KSb₂(PO₄)(SO₄)₂ (010) [P1̄, No. 2], terminated by a half layer of O, with a half layer of O and OS beneath by DFT-r2SCAN → tensile surface stress averaged over directions 0.4 N/m
Mn₂NiAl [F4̄3m, No. 216] by DFT-r2SCAN → unscreened plasma energy of free electrons 3.89 eV, lowest plasmon 16.00 eV, sunlight absorbed by an opaque piece 49 %, daylight through a 10 nm film 29 %, mean interband ε2 from 800 to 2500 nm 25
V4Ru5Pd [P4/mmm] by DFT-r2SCAN → log moment slope with log volume 5.71, hydrostatic bulk modulus 243 GPa
SrZn₂As₂ [P3̄m1, No. 164], zinc on the strontium site, optimal growth conditions for forming the defect by r2SCAN with HSE06 band edges (remark: further charges may be stable) → formation energy with Fermi level at valence band top (charge 0) 0.61 eV, formation energy with Fermi level at valence band top (charge -1) 1.63 eV, formation energy with Fermi level at valence band top (charge -2) 2.62 eV
tetragonal GeO₂(110) on top of InGaSb₂(100) [zincblende (110)] by r2SCAN+rVV10 with HSE06 band edges → valence offset (film less substrate) -3.20 eV, conduction offset (film less substrate) 0.438 eV
LiAcPH [P4/nmm, No. 129] by r2SCAN+SOC (remark: doubtful: it includes the strain energy of another functional's geometry) → formation energy -1.11 eV/atom
Mn₂Ru₃Ga [Cmmm, No. 65] by DFT-r2SCAN → electrons per atom (filled shells, Ga 4p) 2.3, band centre from the Fermi level (filled shells, Ga 4p) -3.65 eV
V₄MoC₄ [I4/m, No. 87] by PBEsol+DMFT → largest lasting moment of a d shell in the paramagnet 0.103 μB, largest instantaneous moment of a d shell 1.737 μB, mass enhancement of the quasiparticles 1.162
TaMo₂B₂ [P4/mbm, No. 127] by DFT-r2SCAN → bulk modulus 298 GPa
InSi₂Sb [P3̄m1, No. 164] by r2SCAN+rVV10 → density 4.80 g/cm³, energy above competing phases 250 meV/atom, cohesive energy 3.62 eV/atom, states at Fermi level 0.26 per eV per atom
Cs₂Na₂Mg₄As₃P [I4mm, No. 107], pressurized to 4 GPa by DFT-r2SCAN → static dielectric constant 11.4
K₂YNb₆Cl₁₈ [R3̄, No. 148] by DFT-r2SCAN → theoretical least direct gap 0.36 eV
MgSn₂Te₃ [Fddd, No. 70] by r2SCAN+rVV10 → mean Bader basin volume (Mg) 7.2 Å³, mean Bader basin volume (Sn) 25.4 Å³, mean Bader basin volume (Te) 40.8 Å³
BaAg₂SnSe₃S [P1, No. 1] by r2SCAN+rVV10 → mean phonon frequency (Ag) 74 cm-1, mean phonon frequency (Ba) 76 cm-1, mean phonon frequency (Sn) 146 cm-1, mean phonon frequency (Se) 134 cm-1, mean phonon frequency (S) 216 cm-1
delafossite CuAlO₂ [R3̄m, No. 166], -2% biaxial strain parallel to (112̄0) by HSE06+BSE → binding energy of the lowest direct exciton 0.518 eV, energy of the lowest bright exciton 3.585 eV, refractive index at 589 nm with excitons 2.467
HfRu2Cu [P4/mmm], at 4 GPa by DFT-HSE06 → density of states within about 0.2 eV of the Fermi level 0.609 states/eV per atom, mean Fermi velocity 7.073 10⁵ m/s